Within hybrid DFT (HSE06), AgAt [F-43m] is found to have a conventional cell volume of 314.5 Å³ and a number of atoms in the cell of 8.
Within DFT-PBEsol, Ta3NbRu2 [Pm] is found to have a conventional cell volume of 97.24 Å³ and a number of formula units Z of 1.
Within rev-vdW-DF2, MgCu3O4 [I4mm] is found to have a conventional cell volume of 193.7 Å³ and a number of formula units Z of 2.
ZnSe [P42/mnm] was studied in DFT (r2SCAN), where its conventional cell volume (8 atoms) equals 191.2 Å³.
Within PET-OMAD-S+D3(BJ) (machine-learned potential), BeZn3TeS3 [Amm2] is found to have a conventional cell volume of 307.9 Å³ and a number of atoms in the cell of 16.
Pb16Zn4Ti4Nb7SbO48 [Cm] was studied in DFT (r2SCAN), where its conventional cell volume (160 atoms) equals 2158 Å³.
BaGeP2S6 [P21] was studied in DFT (r2SCAN), where its conventional cell volume equals 503.0 Å³ and its number of atoms in the cell equals 20.
Within DFT-PBEsol, CoIn [P6/mmm] is found to have a conventional cell volume of 100.6 Å³ and a number of atoms in the cell of 6.
Within PBE+U, ordered Na0.75Li0.25Mn2O4 [Pm] is found to have a conventional cell volume of 293.4 Å³ and a number of atoms in the cell of 28.
Within DFT-PBEsol, LaPd2Ge2 [I4/mmm] is found to have a conventional cell volume (Z = 2) of 189.5 Å³.
Cs3Co2O5 [P21/m] was studied in r2SCAN+U, where its conventional cell volume equals 414.6 Å³, its number of formula units Z equals 2 and its volume per atom equals 20.73 Å³.
SnGe2SeTe2 [P3m1] was studied in DFT (r2SCAN), where its conventional cell volume equals 167.4 Å³ and its number of atoms in the cell equals 6.